Simulation summary

Calculations on Cd2HfO4 in C2/m, monoclinic ((001) plane strained biaxially by +2.25%) with PET-MAD-S 1.6 (machine-learned potential) yield a softest optical mode frequency at q = 0 (negative if unstable) of 56.92 1/cm.
With r²SCAN, we obtain for BaMn2O3 in Immm, orthorhombic a computed band gap of 1.37 eV.
With r²SCAN, we obtain for Sr5Cu3 in I4/mcm a spectral reflectance R(λ) at 450 nm of 53 %, a spectral reflectance R(λ) at 550 nm of 62 %, a spectral reflectance R(λ) at 633 nm of 67 % and a spectral reflectance R(λ) at 650 nm of 68 %.
Calculations on holes in NaSnP in P63mc with r2SCAN+SOC (remark: The undoped crystal's own electrons and holes change the coefficient by 10 μV/K or more up to 10¹⁹ per cm³ at 900 K, and the second set's often at heavier doping and lower temperature too. Those values hang on the gap, and on giving electrons and holes the same relaxation time. r2SCAN usually makes a gap too narrow. HSE06 gives these bands a gap of 1.04 eV) yield a Seebeck coefficient at 300 K and a carrier concentration of 1e+18 cm⁻³ of 571 μV/K, a Seebeck coefficient at 300 K and a carrier concentration of 1e+19 cm⁻³ of 373 μV/K, a Seebeck coefficient at 300 K and a carrier concentration of 1e+20 cm⁻³ of 175 μV/K and a Seebeck coefficient at 300 K and a carrier concentration of 1e+21 cm⁻³ of 32 μV/K.